DFT results

Formula & Symmetry & Theory & Result \\
\hline
tetragonal PdBi$_{2}$ & - & r2SCAN+rVV10 & average on-site harmonic force constant for palladium 44 N/m; average on-site harmonic force constant for bismuth 60 N/m \\
BaNiSn$_{3}$ & I4mm & r2SCAN & average on-site harmonic force constant for barium 71 N/m; average on-site harmonic force constant for nickel 94 N/m; average on-site harmonic force constant for tin 87 N/m \\